Task: estimate the MACE-MPA-0 (machine-learned potential) result for PbCd2S3 (P1) (remark: doubtful: the cells may differ in a second way, such as a distortion that only some of them made, so their differences needn't come from the stated change).
Answer: volume of the conventional unit cell 156.9 Å³, number of atoms in the cell 6 and volume per atom 26.15 Å³

Q: What does GGA-PBEsol give for Ta8Nb2Pd (C2/m)?
A: The volume of the conventional unit cell is 380.3 Å³ and the number of atoms in the cell is 22.

Task: estimate the r²SCAN+U result for Mn$_{3}$Li$_{8}$Si$_{4}$O$_{15}$ (#8).
Answer: volume of the conventional unit cell (Z = 4) 1272 Å³

Task: estimate the rVV10 result for Sr$_{2}$CoI$_{6}$ (#12).
Answer: volume of the conventional unit cell (18 atoms) 652.2 Å³ and volume per atom 36.23 Å³

Q: What does r²SCAN+rVV10 give for C$_{7}$H$_{5}$Br$_{2}$O$_{2}$Re (#11)?
A: The volume of the conventional unit cell is 456.6 Å³, the number of formula units Z is 2 and the volume per atom is 13.43 Å³.

Task: estimate the SevenNet-l3i5 (machine-learned potential) result for MoGeSi (#123).
Answer: volume of the conventional unit cell 87.66 Å³, number of formula units Z 2 and volume per atom 14.61 Å³

Task: estimate the non-SCC DFTB (tight binding) result for alpha-cristobalite SiO$_{2}$.
Answer: volume of the conventional unit cell (12 atoms) 162.2 Å³ and volume per atom 13.52 Å³

Task: estimate the r²SCAN+rVV10 result for Ru$_{11}$CoO$_{48}$ (#1).
Answer: volume of the conventional unit cell 858.0 Å³, number of atoms in the cell 60 and volume per atom 14.30 Å³

Q: What does r²SCAN give for SnCuAg$_{2}$Te$_{4}$ (#40)?
A: The volume of the conventional unit cell (Z = 4) is 987.4 Å³ and the volume per atom is 30.86 Å³.

Task: estimate the r²SCAN result for PtGe$_{2}$ (#64).
Answer: volume of the conventional unit cell (24 atoms) 419.5 Å³

Task: estimate the PET-MAD-S 1.6 (machine-learned potential) result for ordered Hf$_{0.5}$Zr$_{0.5}$N (#187).
Answer: volume of the conventional unit cell 188.5 Å³, number of atoms in the cell 16 and volume per atom 11.78 Å³

Q: What does GGA-PBEsol give for Al$_{2}$In$_{3}$NAs$_{4}$ (#160)?
A: The volume of the conventional unit cell (hexagonal axes, 30 atoms) is 695.0 Å³.

Q: What does PET-OMat-S (machine-learned potential) give for SnAl$_{3}$Ni$_{4}$ (#229)?
A: The volume of the conventional unit cell (16 atoms) is 207.8 Å³ and the volume per atom is 12.99 Å³.

Q: What does PET-OMat-S (machine-learned potential) give for B20 RuGe?
A: The volume of the conventional unit cell is 117.0 Å³ and the number of atoms in the cell is 8.

Task: estimate the r²SCAN result for AlAgPdHf (#216).
Answer: volume of the conventional unit cell (Z = 4) 270.4 Å³

Q: What does GGA-PBEsol give for MgPbSrO$_{2}$ICl (#8)?
A: The volume of the conventional unit cell (14 atoms) is 318.6 Å³.